Formula & Symmetry & Functional & Result \\
\hline
Hg$_{4}$Se$_{3}$S & P$\bar{4}$3m & GGA-PBEsol & unit cell volume 224.1 Å³; number of formula units Z 1 \\
Zr$_{2}$AgZn$_{6}$ intermetallic & P6/mmm & GGA-PBEsol & volume of the conventional unit cell (9 atoms) 143.6 Å³ \\
ScAlO$_{3}$ (scandium aluminate) & P6$_{3}$/mmc & GGA-PBEsol & volume of the unit cell 103.4 Å³; number of atoms in the cell 10; volume per atom 10.34 Å³ \\
YCo2GaO5 & P63/mmc & r2SCAN meta-GGA & unit cell volume 219.4 Å³; number of formula units Z 2 \\
Sr2Pb2HoCu3O8 & P21/c & r2SCAN meta-GGA & unit cell volume 456.6 Å³; number of formula units Z 2 \\
potassium sodium lithium phosphide KNaLiP & R3m & r2SCAN meta-GGA & conventional cell volume (hexagonal axes, 12 atoms) 316.3 Å³ \\
TiSb (titanium monoantimonide) & P6$_{3}$/mmc & PET-OMat-S (machine-learned potential) & cell volume V 175.1 Å³; number of formula units Z 4 \\
indium gallium antimonide InGaSb$_{2}$ & P3m1 & GGA-PBEsol & unit cell volume 125.8 Å³; number of atoms in the cell 4 \\
CuAu-type copper indium sulfide & - & DFT-LDA & conventional cell volume 80.50 Å³; number of atoms in the cell 4 \\
wurtzite MnO & P63mc & r2SCAN meta-GGA & conventional cell volume 51.40 Å³; number of formula units Z 2; volume per atom 12.85 Å³ \\
cesium yttrium selenide CsYSe$_{2}$ & R$\bar{3}$m & PET-OMAD-S (machine-learned potential) & unit cell volume (hexagonal axes, Z = 3) 373.8 Å³; volume per atom 31.15 Å³ \\
nickel aluminum antimonide NiAlSb & F$\bar{4}$3m & r2SCAN meta-GGA & conventional cell volume (12 atoms) 206.8 Å³; volume per atom 17.23 Å³ \\
sodium nickel chloride Na$_{2}$NiCl$_{4}$ & I4$_{1}$/amd & PET-OMat-S (machine-learned potential) & conventional cell volume 669.5 Å³; number of formula units Z 4 \\
hexagonal indium nitride & - & PET-MAD-S 1.6 (machine-learned potential) & unit cell volume 62.18 Å³; number of atoms in the cell 4 \\
strontium zinc phosphide SrZn$_{2}$P$_{2}$ & P$\bar{3}$m1 & LAK & cell volume V (5 atoms) 106.0 Å³; volume per atom 21.19 Å³ \\
platinum beryllium silicide Pt$_{2}$BeSi & Fm$\bar{3}$m & r2SCAN meta-GGA & unit cell volume 205.1 Å³; number of formula units Z 4; volume per atom 12.82 Å³ \\